DFT-LDA predicts that Ag6CdGa (P4/mmm) has an average volume per atom of 16 Å^3/atom. PBEsol+U predicts that KNiGaF6 (P312) has an average volume per atom of 15 Å^3/atom. r²SCAN+D3(BJ) gives Ga7AlAs7Sb (R3m) an average volume per atom of 23 Å^3/atom. DFT (PBEsol) predicts that In2GaAlP4 (P3m1) has an average volume per atom of 23 Å^3/atom.